We ran DFT (r2SCAN) on Sc$_{3}$AlO$_{6}$ (space group Cmc2$_{1}$, No. 36) and found that its Sc RMS displacement per axis at 298 K is 0.065 Å, its Al RMS displacement per axis at 298 K is 0.064 Å and its O RMS displacement per axis at 298 K is 0.074 Å.
When TcC$_{3}$O$_{3}$Cl (space group I-43m, No. 217) is calculated with r2SCAN+rVV10, the Tc RMS displacement per axis at 298 K is 0.128 Å, the C RMS displacement per axis at 298 K is 0.148 Å, the O RMS displacement per axis at 298 K is 0.189 Å and the Cl RMS displacement per axis at 298 K is 0.135 Å.
When Pb$_{2}$HgO$_{2}$I$_{2}$ (space group C2/m, No. 12) is calculated with r2SCAN+rVV10, the I RMS displacement per axis at 298 K is 0.137 Å.
We ran r2SCAN+U on Sr$_{6}$ScCr(BO$_{3}$)$_{6}$ (space group R-3, No. 148) and found that its Sr RMS displacement per axis at 298 K is 0.081 Å, its Sc RMS displacement per axis at 298 K is 0.069 Å, its Cr RMS displacement per axis at 298 K is 0.063 Å, its B RMS displacement per axis at 298 K is 0.074 Å and its O RMS displacement per axis at 298 K is 0.086 Å.
When Ti$_{3}$O$_{3}$N$_{2}$ (space group Cm, No. 8) is calculated with DFT (r2SCAN), the Ti RMS displacement per axis at 298 K is 0.063 Å, the O RMS displacement per axis at 298 K is 0.080 Å and the N RMS displacement per axis at 298 K is 0.066 Å.
When Fe15Ni (space group Pm-3m) is calculated with DFT (r2SCAN), the Fe RMS displacement per axis at 298 K is 0.065 Å and the Ni RMS displacement per axis at 298 K is 0.066 Å.
When superfluorous phase B (Mg$_{10}$Si$_{3}$O$_{14}$F$_{4}$) is calculated with DFT (r2SCAN), the Mg RMS displacement per axis at 298 K is 0.068 Å, the Si RMS displacement per axis at 298 K is 0.055 Å, the O RMS displacement per axis at 298 K is 0.066 Å and the F RMS displacement per axis at 298 K is 0.082 Å.
When Cr$_{2}$SeS$_{3}$ (space group P3m1, No. 156) is calculated with r2SCAN+rVV10, the Cr RMS displacement per axis at 298 K is 0.081 Å, the Se RMS displacement per axis at 298 K is 0.088 Å and the S RMS displacement per axis at 298 K is 0.088 Å.
We ran DFT (r2SCAN) on yttrium dioxymonocyanamide (space group P6$_{3}$/mmc, No. 194) and found that its Y RMS displacement per axis at 298 K is 0.070 Å, its C RMS displacement per axis at 298 K is 0.084 Å, its O RMS displacement per axis at 298 K is 0.080 Å and its N RMS displacement per axis at 298 K is 0.100 Å.
When hexagonal Cs$_{2}$NaFeF$_{6}$ is calculated with r2SCAN+U, the Cs RMS displacement per axis at 298 K is 0.127 Å, the Na RMS displacement per axis at 298 K is 0.114 Å, the Fe RMS displacement per axis at 298 K is 0.095 Å and the F RMS displacement per axis at 298 K is 0.133 Å.
When La$_{2}$P$_{3}$N$_{7}$ (space group C2/c, No. 15) is calculated with DFT (r2SCAN), the La RMS displacement per axis at 298 K is 0.063 Å, the P RMS displacement per axis at 298 K is 0.053 Å and the N RMS displacement per axis at 298 K is 0.068 Å.
We ran DFT (r2SCAN) on CuRhSnSe$_{4}$ (space group Imma, No. 74) and found that its Cu RMS displacement per axis at 298 K is 0.114 Å, its Rh RMS displacement per axis at 298 K is 0.070 Å, its Sn RMS displacement per axis at 298 K is 0.089 Å and its Se RMS displacement per axis at 298 K is 0.081 Å.
When SrMg3(CO3)4 (space group R32) is calculated with DFT (r2SCAN), the Sr RMS displacement per axis at 298 K is 0.095 Å, the Mg RMS displacement per axis at 298 K is 0.081 Å, the C RMS displacement per axis at 298 K is 0.078 Å and the O RMS displacement per axis at 298 K is 0.100 Å.
When Ca$_{2}$VO$_{3}$ (space group Immm, No. 71) is calculated with r2SCAN+U, the Ca RMS displacement per axis at 298 K is 0.066 Å, the V RMS displacement per axis at 298 K is 0.066 Å and the O RMS displacement per axis at 298 K is 0.073 Å.
When Ca$_{2}$NiMnO$_{6}$ (space group P312, No. 149) is calculated with r2SCAN+U, the Ca RMS displacement per axis at 298 K is 0.078 Å, the Ni RMS displacement per axis at 298 K is 0.063 Å, the Mn RMS displacement per axis at 298 K is 0.065 Å and the O RMS displacement per axis at 298 K is 0.083 Å.
When magnesium difluoride (space group I4$_{1}$/amd, No. 141) is calculated with DFT (r2SCAN), the Mg RMS displacement per axis at 298 K is 0.082 Å and the F RMS displacement per axis at 298 K is 0.101 Å.
When Zr$_{5}$Sb$_{3}$S (space group P6$_{3}$/mcm, No. 193) is calculated with DFT (r2SCAN), the Zr RMS displacement per axis at 298 K is 0.078 Å, the Sb RMS displacement per axis at 298 K is 0.075 Å and the S RMS displacement per axis at 298 K is 0.080 Å.
We ran DFT (r2SCAN) on SnSi$_{2}$S$_{6}$ (space group C2/c, No. 15) and found that its Sn RMS displacement per axis at 298 K is 0.110 Å, its Si RMS displacement per axis at 298 K is 0.100 Å and its S RMS displacement per axis at 298 K is 0.127 Å.
We ran DFT (r2SCAN) on RbNa$_{2}$BO$_{3}$ (space group Pmmn, No. 59) and found that its Rb RMS displacement per axis at 298 K is 0.125 Å, its Na RMS displacement per axis at 298 K is 0.112 Å, its B RMS displacement per axis at 298 K is 0.092 Å and its O RMS displacement per axis at 298 K is 0.115 Å.
We ran r2SCAN+rVV10 on KAlTe2 (space group I4/mcm) and found that its K RMS displacement per axis at 298 K is 0.152 Å, its Al RMS displacement per axis at 298 K is 0.116 Å and its Te RMS displacement per axis at 298 K is 0.116 Å.
We ran DFT (r2SCAN) on alpha-P3N5 (space group C2/c) and found that its P RMS displacement per axis at 298 K is 0.057 Å and its N RMS displacement per axis at 298 K is 0.089 Å.
We ran DFT (r2SCAN) on Cs$_{2}$HfGe$_{3}$O$_{9}$ (space group P6$_{3}$/m, No. 176) and found that its Cs RMS displacement per axis at 298 K is 0.126 Å, its Hf RMS displacement per axis at 298 K is 0.072 Å, its Ge RMS displacement per axis at 298 K is 0.074 Å and its O RMS displacement per axis at 298 K is 0.118 Å.
We ran r2SCAN+rVV10 on CsYbS2 (space group R-3m) and found that its Cs RMS displacement per axis at 298 K is 0.125 Å, its Yb RMS displacement per axis at 298 K is 0.085 Å and its S RMS displacement per axis at 298 K is 0.093 Å.
We ran DFT (r2SCAN) on α-hafnium oxyphosphate and found that its Hf RMS displacement per axis at 298 K is 0.062 Å, its P RMS displacement per axis at 298 K is 0.066 Å and its O RMS displacement per axis at 298 K is 0.093 Å.
We ran DFT (r2SCAN) on CaMnSn (space group P4/nmm) and found that its Ca RMS displacement per axis at 298 K is 0.104 Å, its Mn RMS displacement per axis at 298 K is 0.101 Å and its Sn RMS displacement per axis at 298 K is 0.094 Å.
When NbS$_{4}$ (space group C2/c, No. 15) is calculated with r2SCAN+rVV10, the Nb RMS displacement per axis at 298 K is 0.110 Å and the S RMS displacement per axis at 298 K is 0.132 Å.
We ran r2SCAN+rVV10 on Ba$_{2}$TeF$_{2}$ (space group I4/mmm, No. 139) and found that its Ba RMS displacement per axis at 298 K is 0.101 Å, its Te RMS displacement per axis at 298 K is 0.107 Å and its F RMS displacement per axis at 298 K is 0.115 Å.